| compound | symmetry | case | theory | remark | result |
|---|---|---|---|---|---|
| PuGa2 | P6/mmm | +2.25% biaxial strain in the (11-20) plane, other dimensions held | DFT-LDA | - | magnetic moment 1.81 μ_B/atom |
| clinocervantite (SbO₂) | - | - | r2SCAN meta-GGA | - | Pugh's ratio B/G 1.38; compressional wave velocity 5.54 km/s; transverse sound velocity 3.36 km/s; vm 3.72 km/s; Debye temperature 472 K; minimum phonon thermal conductivity 1.2 W/m-K |
| a-Ta₀.₆La₀.₄O₂.₁–Si interface | - | - | r²SCAN with hybrid band edges | a learned potential made the glass; this method failed its lab check | conduction band offset (Ta₀.₆La₀.₄O₂.₁ relative to Si) 1.12 eV; valence band offset (hole barrier) 3.628 eV |
| K2Pd3NpS6 | Fmmm | - | r2SCAN meta-GGA | - | energy above the convex hull 0.0 meV atom⁻¹; energy of cohesion 4.14 eV/atom; calculated density 4.75 g/cc; ΔHf (incl. SOC) -1.132 eV/atom |